Computed values

With r²SCAN, we obtain for tetragonal Ga₂PdIrBa in P4/nmm an unscreened intraband plasma energy of 4.14 eV, a minimum principal-axis bare plasma energy ħω_p,min of 3.09 eV, a lowest plasmon energy of 11.57 eV, a Q_LSP (−ε′/ε″) at 633 nm of 0.19, a percentage of solar radiation absorbed by an opaque slab of 39 % and a T_vis of a 10 nm film of 27 %.
With r2SCAN+rVV10, we obtain for InSbS2 in R-3m an unscreened intraband plasma energy of 4.39 eV, a minimum principal-axis bare plasma energy ħω_p,min of 1.16 eV, a lowest plasmon energy of 16.72 eV, an onset of interband transitions of 1.13 eV and a percentage of solar radiation absorbed by an opaque slab of 52 %.
With r²SCAN, we obtain for hexagonal In₂Pd₃Sr in P6/mmm an unscreened intraband plasma energy of 4.90 eV, a minimum principal-axis bare plasma energy ħω_p,min of 2.60 eV, a lowest plasmon energy of 7.50 eV, a Q_LSP (−ε′/ε″) at 633 nm of 0.75, a percentage of solar radiation absorbed by an opaque slab of 38 % and a T_vis of a 10 nm film of 41 %.
With r²SCAN, we obtain for hexagonal Cu₃Mg in P6₃/mmc an unscreened intraband plasma energy of 7.81 eV, a minimum principal-axis bare plasma energy ħω_p,min of 7.32 eV, a lowest plasmon energy of 11.42 eV, a Q_LSP (−ε′/ε″) at 633 nm of 2.6, a percentage of solar radiation absorbed by an opaque slab of 18 % and a T_vis of a 10 nm film of 39 %.